First-principles data

zincblende magnesium sulfide was studied in a thermal average over PBEsol's bands (fitted to HSE06's, with spin-orbit coupling), where its conductivity effective mass of holes from the HSE06 band structure equals 1.775 m_0.
zinc-blende BeS in F-43m was studied in a thermal average over PBEsol's bands (fitted to HSE06's, with spin-orbit coupling), where its conductivity effective mass of holes from the HSE06 band structure equals 0.748 m_0.
Within a thermal average over PBEsol's bands (fitted to HSE06's, with spin-orbit coupling), GaP (gallium phosphide) is found to have a conductivity effective mass of holes from the HSE06 band structure of 0.480 m_0.
Within a thermal average over PBEsol's bands (fitted to HSE06's, with spin-orbit coupling), Cd3In2S6 in R3 is found to have a conductivity effective mass of holes from the HSE06 band structure of 1.231 m_0.